Crystal; Space group; Method; Result
Sr2CuIrIn4; Amm2; HSEsol; cell volume (Z = 2) 374.8 Å³
Zr₆Ti₁₂O; No. 166; MACE-MPA-0 (machine-learned potential); conventional cell volume (hexagonal axes, Z = 3) 1053 Å³
KLiSiAs₂; No. 70; r2SCAN; "conventional cell volume 1936 Å³; number of formula units Z 16"
La2CrRuO6; P21/c; r2SCAN; unit cell volume (Z = 2) 243.8 Å³
ZnBi₂ZrO₆; No. 146; PBEsol; "conventional cell volume (hexagonal axes, 30 atoms) 406.2 Å³; volume per atom 13.54 Å³"
Ba₂IrH₅; No. 129; PBE; "volume of the conventional unit cell 264.5 Å³; number of atoms in the cell 16"
beta-KrF₂; -; rev-vdW-DF2; cell volume V (6 atoms) 120.1 Å³
Co₂HfAl; No. 225; r2SCAN; "volume of the unit cell 219.2 Å³; number of formula units Z 4"
GaPOS₃; No. 1; PBEsol; volume of the conventional unit cell (6 atoms) 123.2 Å³
LaPt₂Al₂; No. 139; MS-PBEl; unit cell volume (10 atoms) 196.0 Å³
CoGaTaS₅; No. 1; r²SCAN+rVV10; "conventional cell volume 943.7 Å³; number of atoms in the cell 48"
Ba2MgGe2; P4/mbm; r²SCAN+rVV10; unit cell volume (10 atoms) 306.3 Å³
LuNbO₄; No. 141; PBEsol; conventional cell volume (24 atoms) 334.0 Å³
K₃Pd₄Ag₁₁; No. 191; r2SCAN; unit cell volume (Z = 1) 375.7 Å³
CsRb₃Co₂O₄; No. 38; HSE06; "unit cell volume (20 atoms) 492.7 Å³; volume per atom 24.63 Å³"
HgNiMn₂O₆; No. 146; r²SCAN+U; conventional cell volume (hexagonal axes, Z = 3) 316.8 Å³
YZr2Te3; P-6m2; r²SCAN+rVV10; "conventional cell volume 1999 Å³; number of atoms in the cell 78; volume per atom 25.63 Å³"
BaSiH6; C2/c; PBE; "volume of the unit cell 356.5 Å³; number of atoms in the cell 32"
Nb₅Rh₆Pd; No. 71; r2SCAN; unit-cell volume (24 atoms) 368.6 Å³
HfTaNb; Imma; r²SCAN+SOC; unit cell volume (Z = 4) 237.5 Å³
AgPd₅; No. 12; PBEsol; "volume of the conventional unit cell 178.9 Å³; number of atoms in the cell 12"
YSi₂; No. 166; PET-OMAD-S (machine-learned potential); unit cell volume (hexagonal axes, Z = 3) 182.9 Å³
BaSi₂; No. 191; r2SCAN; "cell volume 74.99 Å³; number of formula units Z 1"
BCN; P2/m; r2SCAN; cell volume (36 atoms) 210.6 Å³